[r²SCAN+rVV10] C24H26Cd2N4O10 in No. 2: rigidity modulus = 8.5 GPa, Young's modulus E = 22.4 GPa, negative ratio of transverse to axial strain = 0.32, mass density = 2.03 g/cm3, bulk modulus (K) = 15.1 GPa, universal anisotropy = 8.6
[r2SCAN] EuNi2Si2 in No. 139: rigidity modulus = 64.1 GPa, Young's modulus E = 162 GPa, negative ratio of transverse to axial strain = 0.26, mass density = 6.95 g/cm3, bulk modulus (K) = 113 GPa, universal anisotropy = 0.33
[r2SCAN] Pd8Au2Te in No. 12: rigidity modulus = 33.5 GPa, Young's modulus E = 94.0 GPa, negative ratio of transverse to axial strain = 0.40, mass density = 13 g/cm3, bulk modulus (K) = 164 GPa, universal anisotropy = 3.4
[r2SCAN] wurtzite GaAs in No. 186: rigidity modulus = 47.1 GPa, Young's modulus E = 116 GPa, negative ratio of transverse to axial strain = 0.23, mass density = 5.28 g/cm3, bulk modulus (K) = 72.1 GPa, universal anisotropy = 0.21; vs experimental value: GaAs (F-43m): Poisson's ratio 0.24; GaAs (phase not stated): shear modulus 46.6 GPa (isotropic average), bulk modulus 76.9 GPa (77 K); GaAs (zincblende, F-43m): Young's modulus 120 GPa, density 5.317 g/cm³ (300 K)